LuIr4Au (space group F-43m), on the lattice of LuNi4Au by r²SCAN => minimum optical phonon frequency ω<sub>min</sub> at the Γ point (imaginary modes negative) -101.7 cm-1
HgNaSbTe<sub>4</sub> (space group I-4) by GGA-PBEsol => minimum optical phonon frequency ω<sub>min</sub> at the Γ point (imaginary modes negative) 18.40 cm-1
Ti2Zn2C (space group R-3m) by MACE-MPA-0 (machine-learned potential) => minimum optical phonon frequency ω<sub>min</sub> at the Γ point (imaginary modes negative) 84.06 cm-1
wurtzite ZnS, +4.5% [1-100]/[0001] shear strain by vdW-DF3-opt2 => minimum optical phonon frequency ω<sub>min</sub> at the Γ point (imaginary modes negative) 66.95 cm-1